First-principles data

r²SCAN+rVV10 gives BaLaGaS4 (P21/m) a n(Ba 5p) per atom summed over filled states of 6.0, a normalized first moment of the occupied Ba 5p projected density of states about the VBM of -12.48 eV, a n(La 5d) per atom summed over filled states of 1.7, a n(La 4f) per atom summed over filled states of 0.2, a normalized first moment of the occupied La 4f projected density of states about the VBM of -1.57 eV and a n(Ga 4s) per atom summed over filled states of 0.9.